Computed values

* BaMn(CO3)2 (R-3): r²SCAN+U E_hull 15 meV atom⁻¹, theoretical density 4.00 g/cc
* Au3CuInBi (P3m1, #156): PET-OMat-S (machine-learned potential) (remark: doubtful: it relaxed to a cell whose proportions differ from the given one's by over 8%) B0 60 GPa